Computed values

interface between a-Sm$_{0.8}$Sc$_{0.2}$O$_{1.5}$ and 4H-SiC by DFT (r2SCAN) (remark: a learned potential made the glass) -> dielectric film density 6.464 g cm⁻³, electronic contribution to the insulator's dielectric constant 3.983
interface between a-Sr$_{0.7}$P$_{0.3}$O$_{0.88}$N$_{0.38}$ and GaN by DFT (r2SCAN) (remark: a learned potential made the glass) -> dielectric film density 3.797 g cm⁻³, electronic contribution to the insulator's dielectric constant 3.137
interface between a-B$_{0.5}$Sc$_{0.5}$O$_{1.29}$N$_{0.14}$ and 4H-SiC by DFT (r2SCAN) (remark: a learned potential made the glass) -> dielectric film density 2.724 g cm⁻³, electronic contribution to the insulator's dielectric constant 3.235
interface between a-AlN and 4H-SiC by DFT (r2SCAN) (remark: a learned potential made the glass) -> dielectric film density 2.82 g cm⁻³, electronic contribution to the insulator's dielectric constant 4.18